DFT results

* Ag3BrF3 (C2/m): r2SCAN net spin moment 0.09 Bohr magnetons per atom
* Sr3Co2Ga3 (C2/m): r2SCAN ρλ along the worst axis 37.5 ×10⁻¹⁶ Ω m²
* cubic Sr₆Ge₂NF (Fm3̄m, no. 225): r2SCAN+rVV10 conduction-band effective mass 0.11 m₀
* Y3SbO3 (C2/m): HSE06+SOC undoped electrical conductivity over relaxation time at 600 K 0.0031 ×10¹⁸ per Ω m s, undoped electrical conductivity over relaxation time at 900 K 0.10 ×10¹⁸ per Ω m s
* film of Ni₂In₃ (011̄1) on Cu (111), fit 2: r2SCAN+rVV10 work of separation W_sep 2.36 J/m^2, shortest interatomic distance across the interface 2.52 Å, contact potential difference (CPD) -0.686 eV
* monoclinic DyTm₅N₆ (C2/m, no. 12): r2SCAN splitting of the top two valence bands 0.00 eV
* monoclinic ordered CeBr₂.₅Cl₀.₅ (Pm, no. 6): r2SCAN+U valence band edge splitting ΔEv between spin channels 0.63 eV, E_CBM(opposite spin) − E_CBM 0.89 eV
* rhombohedral ScZrNi₂Sn₂ (R3m, no. 160): r2SCAN Sc 3d electron count per atom (filled states) 1.8, centre of gravity of the occupied Sc 3d states with respect to the Fermi energy -1.56 eV, Zr 4d electron count per atom (filled states) 3.0, centre of gravity of the occupied Zr 4d states with respect to the Fermi energy -1.79 eV, Ni 3d electron count per atom (filled states) 8.9, centre of gravity of the occupied Ni 3d states with respect to the Fermi energy -1.67 eV
* 4H-carborundum (P6₃mc, no. 186), K_C defect, Wyck. 2b, frac. coords. 1/3 2/3 0.44: DD-RSH-CAM (remark: further charges may be stable) (0/1-) CTL above the VBM 2.65 eV, (0/1-) CTL below the CBM 0.71 eV, (1-/2-) CTL above the VBM 3.00 eV, (1-/2-) CTL below the CBM 0.36 eV
* LaSc₂Al₃, (110)-oriented film, ~12 Å thick, indexed on the ordered crystal's axes: PBEsol lattice parameter a 4.893 Å, b-axis lattice constant 10.61 Å, mean distance to the closest neighbouring atom 2.933 Å, vertical distance between the top and bottom atoms 10.28 Å
* trigonal CrTeSe (P3m1, no. 156): r2SCAN+rVV10 formation energy from the elements -0.52 eV/atom
* monoclinic Ca₈NiAu₂ (C2/m, no. 12): r2SCAN avg. Bader vol. (Ca) 21.7 Å3, avg. Bader vol. (Ni) 66.7 Å3, avg. Bader vol. (Au) 64.3 Å3